When tetragonal Ba₃Nb₂O₇ (I4/mmm) is calculated with r²SCAN, the states at the Fermi level per eV per atom of its element (Ba 5d) is 0.069, the states at the Fermi level per eV per atom of its element (Nb 4d) is 1.07 and the states at the Fermi level per eV per atom of its element (O 2p) is 0.050.
We ran r²SCAN on tetragonal Al₄Co₅Sc (P4/mmm) and found that its states at the Fermi level per eV per atom of its element (Sc 3d) is 0.25, its states at the Fermi level per eV per atom of its element (Co 3d) is 0.33 and its states at the Fermi level per eV per atom of its element (Al 3p) is 0.11.